First-principles data

With band alignment in G0W0 (on r2SCAN's bands), we obtain for normal spinel Al2MgO4(100) (remark: a learned potential puts a cut that couldn't be used 0.15 J/m² lower) an E_vac − E_VBM (G0W0, lowest-energy surface) of 8.81 eV and a surface one-shot GW electron affinity at the most stable facet of -0.01 eV.